Calculated properties

Crystal	Space group	Theory	Result
NiRh₂Ru	Pmmm	DFT-r2SCAN	cell volume V 51.76 Å³; number of formula units Z 1
CdKRbSe₄Zn₂	Cm	SevenNet-l3i5+D3(BJ) (machine-learned potential)	cell volume 470.8 Å³; number of formula units Z 2
RuAl7	Cmmm	BEEF-vdW	volume of the unit cell 244.7 Å³; number of formula units Z 2
AgLiO₂	Pmna	DFT-HSE06	cell volume 92.23 Å³; number of formula units Z 2